{"formula": "TlI3", "sg": "Pnma", "xc": "r2SCAN + SOC", "valence spin splitting [meV]": 0.00, "valence spin splitting coefficient α [eV Å]": 0.00, "conduction spin splitting [meV]": 0.00, "conduction spin splitting coefficient α [eV Å]": 0.00}
{"formula": "chalcopyrite SnZnSb2", "case": "oxygen substitutional on antimony, growth conditions giving the lowest defect formation energy", "xc": "r2SCAN+rVV10 with HSE06 band edges", "formation energy with Fermi level at valence band top (charge 0) [eV]": 2.30, "formation energy with Fermi level at valence band top (charge -1) [eV]": 2.32}
{"formula": "FeK3O3", "sg": "No. 12", "case": "temp. 300 K", "xc": "r2SCAN+U", "cubic forces at classical thermal displacements percent of harmonic": 22, "four phonon percent of heat carrying phonons scattering": 17, "tunnelling percent of conductivity": 30}
{"formula": "CuYCaTeSe2", "sg": "No. 63", "xc": "HSE06", "computed band gap [eV]": 1.47}
{"formula": "WZn2CaN4", "sg": "No. 31", "xc": "r2SCAN", "largest longitudinal e [C/m²]": 0.84, "largest longitudinal d [pC/N]": 6.9, "largest shear d [pC/N]": 14.6, "size of hydrostatic d [pC/N]": 1.4, "largest longitudinal g [mV m/N]": 55.8, "largest thickness coupling k2 [%]": 2.9}
{"formula": "Mo4W3Ta", "sg": "No. 47", "case": "-1.5% (100) biaxial strain", "xc": "EAM (force field)", "lowest optical phonon at the zone centre (negative if imaginary) [cm⁻¹]": 96.96}
{"formula": "Sn2SrSe3", "sg": "No. 71", "case": "(101) surface plane, top layer SnSe, then SrSe", "xc": "r2SCAN+rVV10", "computed gap at face [eV]": 0.70}
{"formula": "Sr2Zn2As3", "sg": "C2/m", "case": "C on As's site, site 4i at 0.11 0 0.96", "xc": "r2SCAN with HSE06 band edges", "transition level above valence band (0/-1) [eV]": 0.02, "transition level below conduction band (0/-1) [eV]": 0.64}